DFT results

ZrSn3Te8 (R-3m, no. 166)
functional: DFT-LDA
unit cell volume (hexagonal axes, Z = 3): 1099 Å³